First-principles data

Formula, Symmetry, Functional, Remark, Result
Ag2GaBO4, I-4, DFT-HSE06, -, magnetic moment per formula unit 0.00 μB
Th3P4-type Sm3Te4, -, DFT-r2SCAN, 4f moments left out, net magnetic moment per f.u. 0.00 μB
Y23Al8RhO48, P1, DFT-r2SCAN, -, net magnetic moment 0.00 μB per formula unit
tetragonal PtRh4Ti5, P4/mmm, DFT-r2SCAN, -, net magnetic moment 0.00 μB/formula unit
tetragonal Y5Si3, I4/mcm, DFT-r2SCAN, -, total magnetic moment 0.74 μB per formula unit
perovskite YTiO3, Pnma, DFT-PBE, -, net magnetic moment per f.u. 1.0 μB
tetragonal Ir2FeCr5N2, I4/mmm, DFT-HSE06, another spin order may be lower, magnetic moment per formula unit 21.70 μB
Sc5Pt4Ge6, Immm, DFT-r2SCAN, -, net magnetic moment per f.u. 0.00 μB